At the DFT (r2SCAN) level, tetragonal Cs2ThAs2O8 (I41/amd, #141) shows a 11 component of the elastic stiffness tensor in Voigt notation of 133 GPa, a 12 component of the elastic stiffness tensor in Voigt notation of 47.4 GPa, a 13 component of the elastic stiffness tensor in Voigt notation of 42.7 GPa, a 33 component of the elastic stiffness tensor in Voigt notation of 104 GPa, a 44 component of the elastic stiffness tensor in Voigt notation of 19.1 GPa and a 66 component of the elastic stiffness tensor in Voigt notation of 26.5 GPa.
According to r2SCAN+U, monoclinic FeMnLaCaO6 (Pc, #7) has a 46 component of the elastic stiffness tensor in Voigt notation of -1.3 GPa.
At the DFT (r2SCAN) level, orthorhombic HfSc2S5 (Cmcm, #63) shows a 44 component of the elastic stiffness tensor in Voigt notation of 30.3 GPa, a 55 component of the elastic stiffness tensor in Voigt notation of 34.8 GPa and a 66 component of the elastic stiffness tensor in Voigt notation of 17.0 GPa.
According to DFT (r2SCAN), monoclinic Zn3RhSr (C2/m, #12) has a 11 component of the elastic stiffness tensor in Voigt notation of 78.6 GPa, a 12 component of the elastic stiffness tensor in Voigt notation of 34.1 GPa, a 13 component of the elastic stiffness tensor in Voigt notation of 39.9 GPa, a 22 component of the elastic stiffness tensor in Voigt notation of 130 GPa, a 23 component of the elastic stiffness tensor in Voigt notation of 65.1 GPa and a 33 component of the elastic stiffness tensor in Voigt notation of 132 GPa.
According to DFT (r2SCAN), tetragonal Ga4Ta2Hf (I4/mmm, #139) has a 11 component of the elastic stiffness tensor in Voigt notation of 252 GPa, a 12 component of the elastic stiffness tensor in Voigt notation of 129 GPa, a 13 component of the elastic stiffness tensor in Voigt notation of 84.5 GPa, a 33 component of the elastic stiffness tensor in Voigt notation of 293 GPa, a 44 component of the elastic stiffness tensor in Voigt notation of 72.9 GPa and a 66 component of the elastic stiffness tensor in Voigt notation of 146 GPa.
According to DFT (r2SCAN), orthorhombic Sn3CuBa2 (Fmmm, #69) has a 11 component of the elastic stiffness tensor in Voigt notation of 97.0 GPa, a 12 component of the elastic stiffness tensor in Voigt notation of 16.5 GPa, a 13 component of the elastic stiffness tensor in Voigt notation of 32.0 GPa, a 22 component of the elastic stiffness tensor in Voigt notation of 63.1 GPa, a 23 component of the elastic stiffness tensor in Voigt notation of 14.9 GPa and a 33 component of the elastic stiffness tensor in Voigt notation of 101 GPa.
According to r2SCAN+U and HSE06, tetragonal GeVO4 (I41md, #109) has a 11 component of the elastic stiffness tensor in Voigt notation of 520 GPa, a 12 component of the elastic stiffness tensor in Voigt notation of 32.7 GPa, a 13 component of the elastic stiffness tensor in Voigt notation of 188 GPa, a 33 component of the elastic stiffness tensor in Voigt notation of 504 GPa, a 44 component of the elastic stiffness tensor in Voigt notation of 157 GPa and a 66 component of the elastic stiffness tensor in Voigt notation of 73.0 GPa.
At the DFT (r2SCAN) level, monoclinic Ga2La8Ge (C2/m, #12) shows a 11 component of the elastic stiffness tensor in Voigt notation of 50.7 GPa, a 12 component of the elastic stiffness tensor in Voigt notation of 23.5 GPa, a 13 component of the elastic stiffness tensor in Voigt notation of 28.0 GPa, a 22 component of the elastic stiffness tensor in Voigt notation of 68.6 GPa, a 23 component of the elastic stiffness tensor in Voigt notation of 42.0 GPa and a 33 component of the elastic stiffness tensor in Voigt notation of 50.1 GPa.
At the DFT (r2SCAN) level, cubic MgNaF3 shows a 11 component of the elastic stiffness tensor in Voigt notation of 166 GPa, a 12 component of the elastic stiffness tensor in Voigt notation of 35.7 GPa and a 44 component of the elastic stiffness tensor in Voigt notation of 39.5 GPa.
At the DFT (r2SCAN) level, rhombohedral Rh2V3Nb3 (R32, #155) shows a 11 component of the elastic stiffness tensor in Voigt notation of 344 GPa, a 12 component of the elastic stiffness tensor in Voigt notation of 149 GPa, a 13 component of the elastic stiffness tensor in Voigt notation of 167 GPa, a 33 component of the elastic stiffness tensor in Voigt notation of 321 GPa, a 44 component of the elastic stiffness tensor in Voigt notation of 119 GPa and a 14 component of the elastic stiffness tensor in Voigt notation of 29.2 GPa.
According to DFT (r2SCAN), orthorhombic Ni4Sc3P4 (Immm, #71) has a 44 component of the elastic stiffness tensor in Voigt notation of 105 GPa, a 55 component of the elastic stiffness tensor in Voigt notation of 97.6 GPa and a 66 component of the elastic stiffness tensor in Voigt notation of 113 GPa.
According to DFT (r2SCAN), orthorhombic Ga2AuCa (Cmcm, #63) has a 44 component of the elastic stiffness tensor in Voigt notation of 49.9 GPa, a 55 component of the elastic stiffness tensor in Voigt notation of 60.5 GPa and a 66 component of the elastic stiffness tensor in Voigt notation of 37.1 GPa.
According to r2SCAN+rVV10, monoclinic AlTeS3 (P21/c, #14) has a 11 component of the elastic stiffness tensor in Voigt notation of 35.0 GPa, a 12 component of the elastic stiffness tensor in Voigt notation of 11.4 GPa, a 13 component of the elastic stiffness tensor in Voigt notation of 16.5 GPa, a 22 component of the elastic stiffness tensor in Voigt notation of 48.7 GPa, a 23 component of the elastic stiffness tensor in Voigt notation of 4.1 GPa and a 33 component of the elastic stiffness tensor in Voigt notation of 55.1 GPa.
According to DFT (r2SCAN), monoclinic ZnPt2Si2 (C2/m, #12) has a 44 component of the elastic stiffness tensor in Voigt notation of 51.5 GPa, a 55 component of the elastic stiffness tensor in Voigt notation of 44.6 GPa, a 66 component of the elastic stiffness tensor in Voigt notation of 74.6 GPa, a 15 component of the elastic stiffness tensor in Voigt notation of 14.4 GPa, a 25 component of the elastic stiffness tensor in Voigt notation of -7.5 GPa and a 35 component of the elastic stiffness tensor in Voigt notation of -17.9 GPa.
According to r2SCAN+rVV10, triclinic C14H14O2 (P-1, #2) has a 11 component of the elastic stiffness tensor in Voigt notation of 20.6 GPa, a 12 component of the elastic stiffness tensor in Voigt notation of 8.3 GPa, a 13 component of the elastic stiffness tensor in Voigt notation of 8.2 GPa, a 22 component of the elastic stiffness tensor in Voigt notation of 19.1 GPa, a 23 component of the elastic stiffness tensor in Voigt notation of 6.7 GPa and a 33 component of the elastic stiffness tensor in Voigt notation of 24.4 GPa.
According to DFT (r2SCAN), monoclinic Zr3Hf2CaN6 (C2/m, #12) has a 11 component of the elastic stiffness tensor in Voigt notation of 509 GPa, a 12 component of the elastic stiffness tensor in Voigt notation of 104 GPa, a 13 component of the elastic stiffness tensor in Voigt notation of 108 GPa, a 22 component of the elastic stiffness tensor in Voigt notation of 463 GPa, a 23 component of the elastic stiffness tensor in Voigt notation of 160 GPa and a 33 component of the elastic stiffness tensor in Voigt notation of 437 GPa.